DFT results

[r²SCAN] FeRuGe in Pnma: unit cell volume (12 atoms) = 160.6 Å³
[r²SCAN+rVV10] Pt2Se3Te in C2/m: volume of the unit cell = 525.6 Å³, number of formula units Z = 4, volume per atom = 21.90 Å³